{"compound": "rhombohedral HfLi8O6", "space_group": "#148", "method": "r²SCAN", "cell volume per atom [A^3/atom]": 8.8}
{"compound": "Y5Fe2", "space_group": "C2/c", "method": "r²SCAN", "cell volume per atom [A^3/atom]": 26.7}
{"compound": "tetragonal ZnRaPF", "space_group": "#129", "method": "GGA-PBEsol", "cell volume per atom [A^3/atom]": 20.8}
{"compound": "monoclinic Ga4Ca3Si2", "space_group": "#12", "method": "GGA-PBEsol", "cell volume per atom [A^3/atom]": 21.3}
{"compound": "tetragonal Al3PdCa", "space_group": "#107", "method": "r²SCAN", "cell volume per atom [A^3/atom]": 19.6}
{"compound": "trigonal In3BN2P2", "space_group": "#156", "method": "r²SCAN", "cell volume per atom [A^3/atom]": 17.1}
{"compound": "NiAg2Si", "space_group": "I4/mmm", "method": "r²SCAN", "cell volume per atom [A^3/atom]": 14.4}
{"compound": "(NH4)3Ga2(PO4)3", "space_group": "C2/c", "method": "r²SCAN", "cell volume per atom [A^3/atom]": 9.1}
{"compound": "Zr2Ni4GaSb", "space_group": "P-3m1", "system": "-2% uniaxial strain along [1-100]", "method": "MACE-MPA-0 (machine-learned potential)", "cell volume per atom [A^3/atom]": 15.3}
{"compound": "monoclinic Sn4Au2La3", "space_group": "#12", "method": "r²SCAN", "cell volume per atom [A^3/atom]": 28.1}
{"compound": "tetragonal Ni2YbP2", "space_group": "#139", "method": "r²SCAN", "cell volume per atom [A^3/atom]": 13.7}
{"compound": "hexagonal AgCu3", "space_group": "#194", "method": "EAM (force field)", "cell volume per atom [A^3/atom]": 13.6}